MgAu3B [No. 38] | SCAN (remark: doubtful: it includes the strain energy of another functional's geometry) | enthalpy of formation -0.03 eV atom⁻¹
La4YSc3Se8 [R-3m] | DFT (r2SCAN) | plasma frequency 4.64 eV | v_F,rms 6.12 ×10⁵ m/s | ρλ 15.0 ×10⁻¹⁶ Ω m² | plasma frequency along the direction where it is lowest 4.51 eV | highest plasma frequency ω_p in any direction 4.90 eV | product of bulk resistivity and mean free path (ρ_0λ) along the optimal axis 13.4 ×10⁻¹⁶ Ω m²